Computed values

r2SCAN run on Fe4Ni5Pd2 (C2/m) finished: cell volume V (22 atoms) = 264.7 Å³, volume per atom = 12.03 Å³
r2SCAN+rVV10 run on SnClF (No. 62) finished: cell volume V = 264.6 Å³, number of atoms in the cell = 12
PBEsol run on YTaO4 (No. 115) finished: cell volume V (Z = 1) = 67.47 Å³
r2SCAN run on Mg3Hf2ZrPd6 (Immm) finished: cell volume V (Z = 2) = 410.0 Å³
SevenNet-l3i5 (machine-learned potential) run on Mg4Ag3Ga (No. 123) finished: cell volume V (Z = 1) = 150.2 Å³, volume per atom = 18.78 Å³
r2SCAN run on Zr2BeBN (No. 187) finished: cell volume V = 60.00 Å³, number of formula units Z = 1
r2SCAN+D3(BJ)-ATM run on Cu8Al (No. 139) finished: cell volume V = 208.6 Å³, number of atoms in the cell = 18
r2SCAN+rVV10 run on BaP7 (No. 2) finished: cell volume V (16 atoms) = 429.1 Å³
PBEsol run on Pt2CuIn (No. 225) finished: cell volume V = 244.3 Å³, number of atoms in the cell = 16
r2SCAN run on Mg7In6 (No. 166) finished: cell volume V (hexagonal axes, Z = 3) = 929.8 Å³
r2SCAN run on MgMo2N4 (No. 194) finished: cell volume V (14 atoms) = 133.8 Å³
r2SCAN run on Zn7S5Te2 (No. 160) finished: cell volume V (hexagonal axes, Z = 3) = 923.8 Å³
r2SCAN run on MgBeS2 (Pna21) finished: cell volume V (16 atoms) = 291.0 Å³
r2SCAN+D4 run on Cl2·H2O (No. 82) finished: cell volume V (40 atoms) = 687.2 Å³
r2SCAN run on RuW3O8 (No. 71) finished: cell volume V (24 atoms) = 264.1 Å³
PBE run on MgBiSbSe4 (No. 12) finished: cell volume V (Z = 4) = 790.5 Å³
PET-OMat-S (machine-learned potential) run on CaIrP (No. 187) finished: cell volume V = 59.80 Å³, number of formula units Z = 1
PBE run on L12 FeNi3 (Pm-3m) finished: cell volume V = 44.46 Å³, number of formula units Z = 1, volume per atom = 11.12 Å³
r2SCAN+rVV10 run on Mg2Cd2TeSe3 (C2) finished: cell volume V = 459.8 Å³, number of formula units Z = 2
vdW-DF2 run on TiZr2 (I4/mmm) finished: cell volume V = 135.0 Å³, number of formula units Z = 2
PET-MAD-S 1.6 (machine-learned potential) run on Be3ZnTe2S2 (Cmm2) finished: cell volume V = 313.7 Å³, number of formula units Z = 2
r2SCAN+rVV10 run on Ca2GdO3 (P-3m1) finished: cell volume V (Z = 1) = 83.04 Å³
SCAN+rVV10 run on CrAl (P4/nmm) finished: cell volume V = 50.93 Å³, number of atoms in the cell = 4
PET-OMat-S (machine-learned potential) run on TiNi5 (No. 65) finished: cell volume V = 136.6 Å³, number of formula units Z = 2, volume per atom = 11.38 Å³